Simulation summary

With r2SCAN shifted to the HSE06 gap, we obtain for Ba3Mn3N5 (space group P-1) a refractive index in the long-wavelength limit of 3.42, a high-frequency dielectric constant of 11.7, a RI at 589 nm of 3.56, a birefringence Δn at long wavelengths of 0.941, a birefringence at a wavelength of 589 nm of 0.825 and an E_onset (direct absorption, α = 1/μm) of 1.15 eV.

With r2SCAN shifted to the HSE06 gap, we obtain for KMgBe2F8 (space group P-1) a refractive index in the long-wavelength limit of 1.46, a high-frequency dielectric constant of 2.13, a RI at 589 nm of 1.51, a birefringence Δn at long wavelengths of 0.277, a birefringence at a wavelength of 589 nm of 0.388 and an E_onset (direct absorption, α = 1/μm) of 3.08 eV.

With r2SCAN+rVV10 shifted to the HSE06 gap, we obtain for C18H17NO (space group P-1) a refractive index in the long-wavelength limit of 1.80, a high-frequency dielectric constant of 3.23, a RI at 589 nm of 1.84, a birefringence Δn at long wavelengths of 0.196, a birefringence at a wavelength of 589 nm of 0.224 and an Abbe coefficient of 22.

With r2SCAN shifted to the HSE06 gap, we obtain for EuAlF6 (space group Fm-3m) a refractive index in the long-wavelength limit of 1.34, a high-frequency dielectric constant of 1.80, a RI at 589 nm of 1.35, an Abbe coefficient of 120, an E_onset (direct absorption, α = 1/μm) of 5.27 eV and a computed onset energy in excess of the band gap E_g of 0.08 eV.